First-principles data

formula	space group	functional	result
lithium calcium cerium chloride (LiCaCeCl6)	P-31c	r2SCAN+U shifted to the HSE06 gap	index of refraction at 589 nm for light polarized perpendicular to the c-axis 1.67; n (E ∥ c, λ = 589 nm) 1.65
titanium vanadium bromide (TiVBr6)	P-31m	r2SCAN+U+rVV10 shifted to the HSE06 gap	index of refraction at 589 nm for light polarized perpendicular to the c-axis 2.21; n (E ∥ c, λ = 589 nm) 0.17
CsYCoSe3	Cmcm	r2SCAN+rVV10 shifted to the HSE06 gap	real part of the refractive index for E ∥ a at 589 nm 2.59; real part of the refractive index for E ∥ b at 589 nm 2.25; n (E ∥ c, λ = 589 nm) 2.68
Ra3Te2Se	P-3m1	r2SCAN+rVV10 shifted to the HSE06 gap	index of refraction at 589 nm for light polarized perpendicular to the c-axis 2.41; n (E ∥ c, λ = 589 nm) 2.42
CsK(SH)2	Pm	r2SCAN+rVV10 shifted to the HSE06 gap	index of refraction at 31° to the a-axis for a wavelength of 589 nm 1.73; principal refractive index at 589 nm (axis inclined 20° to c) 1.74; real part of the refractive index for E ∥ b at 589 nm 1.74
Ba2ScNbS6	R-3m	r2SCAN shifted to the HSE06 gap	index of refraction at 589 nm for light polarized perpendicular to the c-axis 3.01; n (E ∥ c, λ = 589 nm) 3.56
NaPbBrF2	P4mm	r2SCAN shifted to the HSE06 gap	index of refraction at 589 nm for light polarized perpendicular to the c-axis 1.87; n (E ∥ c, λ = 589 nm) 1.75
Tl2MnCl2F2	I4/mmm	r2SCAN+U+rVV10 shifted to the HSE06 gap	index of refraction at 589 nm for light polarized perpendicular to the c-axis 2.08; n (E ∥ c, λ = 589 nm) 2.02
thallium protactinium uranium selenide (Tl2PaU2Se6)	C2/m	r2SCAN+rVV10 shifted to the HSE06 gap	real part of the refractive index for E ∥ a at 589 nm 2.16; real part of the refractive index for E ∥ b at 589 nm 2.19; refractive index at 589 nm normal to the ab plane 2.77
Rb5NbS4F2	Amm2	r2SCAN+rVV10 shifted to the HSE06 gap	real part of the refractive index for E ∥ a at 589 nm 1.91; real part of the refractive index for E ∥ b at 589 nm 1.90; n (E ∥ c, λ = 589 nm) 1.92
C20H36BrCuN4	I-4m2	r2SCAN+rVV10 shifted to the HSE06 gap	index of refraction at 589 nm for light polarized perpendicular to the c-axis 1.62; n (E ∥ c, λ = 589 nm) 1.59
RbTaSi3O9	P-6c2	r2SCAN shifted to the HSE06 gap	index of refraction at 589 nm for light polarized perpendicular to the c-axis 1.66; n (E ∥ c, λ = 589 nm) 1.69
Ca3Br5Cl	Cmmm	r2SCAN+rVV10 shifted to the HSE06 gap	real part of the refractive index for E ∥ a at 589 nm 1.76; real part of the refractive index for E ∥ b at 589 nm 1.75; n (E ∥ c, λ = 589 nm) 1.78
barium calcium bismuth hydride (BaCaBiH)	P4/nmm	r2SCAN+rVV10 shifted to the HSE06 gap	index of refraction at 589 nm for light polarized perpendicular to the c-axis 3.23; n (E ∥ c, λ = 589 nm) 3.92
strontium bismuth vanadium oxide (Sr2BiV3O11)	P-1	r2SCAN shifted to the HSE06 gap	principal refractive index at 589 nm (axis inclined 32° to c) 2.09; index of refraction at 24° to the a-axis for a wavelength of 589 nm 2.12; RI at 589 nm (vibration direction 25° from b) 2.18
C22H32N4O4	P-1	r2SCAN+rVV10 shifted to the HSE06 gap	principal refractive index at 589 nm (axis inclined 27° to c) 1.55; index of refraction at 26° to the a-axis for a wavelength of 589 nm 1.78; RI at 589 nm (vibration direction 28° from b) 1.89
ZnZrNb2O8	P2	r2SCAN shifted to the HSE06 gap	real part of the refractive index for E ∥ b at 589 nm 2.18; principal refractive index at 589 nm (axis inclined 29° to c) 2.27; index of refraction at 30° to the a-axis for a wavelength of 589 nm 2.32
strontium tin selenide (SrSnSe2)	P21/m	r2SCAN+rVV10 shifted to the HSE06 gap	principal refractive index at 589 nm (axis inclined 6° to c) 3.29; real part of the refractive index for E ∥ b at 589 nm 3.97; 589 nm index of refraction with vibration direction approximately normal to (100) 3.94
BeP2	C2/c	r2SCAN shifted to the HSE06 gap	principal refractive index at 589 nm (axis inclined 39° to c) 3.20; real part of the refractive index for E ∥ b at 589 nm 3.23; index of refraction at 20° to the a-axis for a wavelength of 589 nm 3.24
melilite-type Ba2MgSi2O7	-	r2SCAN shifted to the HSE06 gap	index of refraction at 589 nm for light polarized perpendicular to the c-axis 1.67; n (E ∥ c, λ = 589 nm) 1.69
cesium calcium tin chloride (Cs3Ca2SnCl9)	P-3m1	r2SCAN+rVV10 shifted to the HSE06 gap	index of refraction at 589 nm for light polarized perpendicular to the c-axis 1.78; n (E ∥ c, λ = 589 nm) 1.79
lead hafnium chloride (PbHfCl6)	P-31c	r2SCAN+rVV10 shifted to the HSE06 gap	index of refraction at 589 nm for light polarized perpendicular to the c-axis 1.98; n (E ∥ c, λ = 589 nm) 1.89
potassium iron oxide (K4FeO4)	P-1	r2SCAN+U shifted to the HSE06 gap	principal refractive index at 589 nm (axis inclined 38° to c) 1.71; index of refraction at 35° to the a-axis for a wavelength of 589 nm 1.92; RI at 589 nm (vibration direction 55° from b) 1.92
C13H13N5O	P-1	r2SCAN+rVV10 shifted to the HSE06 gap	principal refractive index at 589 nm (axis inclined 50° to c) 1.71; index of refraction at 40° to the a-axis for a wavelength of 589 nm 1.91; principal refractive index at 589 nm (axis inclined 42° to c) 2.01
cesium chromium tin sulfide (CsCrSnS4)	Pm	r2SCAN+rVV10 shifted to the HSE06 gap	refractive index at 589 nm normal to the ab plane 2.35; real part of the refractive index for E ∥ b at 589 nm 2.70; real part of the refractive index for E ∥ a at 589 nm 2.71
C14H14CuIN2O2	Pc	r2SCAN+rVV10 shifted to the HSE06 gap	real part of the refractive index for E ∥ b at 589 nm 1.80; n (E ∥ c, λ = 589 nm) 1.96; refractive index at 589 nm normal to the bc plane 2.08
lead bismuth selenide (PbBi2Se4)	R-3m	r2SCAN+rVV10 shifted to the HSE06 gap	index of refraction at 589 nm for light polarized perpendicular to the c-axis 5.93; n (E ∥ c, λ = 589 nm) 4.77
Ag2PuBr6	P21/c	r2SCAN+rVV10 shifted to the HSE06 gap	real part of the refractive index for E ∥ b at 589 nm 1.92; index of refraction at 24° to the a-axis for a wavelength of 589 nm 1.99; principal refractive index at 589 nm (axis inclined 56° to c) 2.16
rubidium dysprosium bismuth telluride (Rb3Dy2BiTe6)	C2/m	r2SCAN+rVV10 shifted to the HSE06 gap	refractive index at 589 nm normal to the ab plane 2.78; real part of the refractive index for E ∥ b at 589 nm 3.15; real part of the refractive index for E ∥ a at 589 nm 3.15
potassium copper plutonium bromide (KCuPuBr5)	C2/c	r2SCAN+rVV10 shifted to the HSE06 gap	principal refractive index at 589 nm (axis inclined 16° to c) 1.89; index of refraction at 38° to the a-axis for a wavelength of 589 nm 1.97; real part of the refractive index for E ∥ b at 589 nm 1.98
MnInTeO6	Pc	r2SCAN+U shifted to the HSE06 gap	index of refraction at 44° to the a-axis for a wavelength of 589 nm 2.19; real part of the refractive index for E ∥ b at 589 nm 2.23; principal refractive index at 589 nm (axis inclined 19° to c) 2.30
erbium sulfide (ErS2)	P21/c	r2SCAN shifted to the HSE06 gap	real part of the refractive index for E ∥ a at 589 nm 2.80; real part of the refractive index for E ∥ b at 589 nm 3.24; n (E ∥ c, λ = 589 nm) 3.64